Calculated properties

Formula & Symmetry & Functional & Result \\
\hline
trirutile-type Li2MoF6 & P42/mnm & r²SCAN+U & volume magnetization μ0M 0.23 T \\
La2Co4Ge3P & P4mm & r²SCAN & volume magnetization μ0M 0.23 T; spin polarization of the density of states at the Fermi level 13 % \\
Ni5MnSe8 & No. 216 & r²SCAN & volume magnetization μ0M 0.099 T; spin polarization of the density of states at the Fermi level -54 % \\
SrHgNpBr6 & No. 149 & r²SCAN+rVV10 & volume magnetization μ0M 0.099 T \\
ZrV2Te6 & C2/m & r²SCAN+rVV10 & volume magnetization μ0M 0.15 T; spin polarization of the density of states at the Fermi level 50 % \\
Y6CoAs2 & No. 44 & r²SCAN & volume magnetization μ0M 0.20 T; spin polarization of the density of states at the Fermi level 40 % \\
CsCuCo2Cl8 & No. 148 & r²SCAN+U+rVV10 & volume magnetization μ0M 0.16 T \\
Ba2Ru3O10 & No. 12 & r²SCAN & volume magnetization μ0M 0.005 T; spin polarization of the density of states at the Fermi level 4 % \\
TlUCl4 & No. 15 & r²SCAN+U & volume magnetization μ0M 0.19 T \\
La4MgIn & No. 12 & r²SCAN & volume magnetization μ0M 0.007 T; spin polarization of the density of states at the Fermi level -4 % \\
Sr3Zn4Ga2 & No. 12 & r²SCAN & volume magnetization μ0M 0.032 T; spin polarization of the density of states at the Fermi level -2 % \\
Tl-1201 (TlBa2CuO5) & - & r²SCAN & volume magnetization μ0M 0.027 T; spin polarization of the density of states at the Fermi level -71 % \\